Computed values

With r²SCAN, we obtain for WVO$_{4}$ in Imm2, No. 44 (remark: another spin order may be lower) a net moment of 3.00 μB/formula unit.

Calculations on Ca2Mg3ZnP4 in Pm with r2SCANh yield a net magnetic moment of 0.00 μB per formula unit.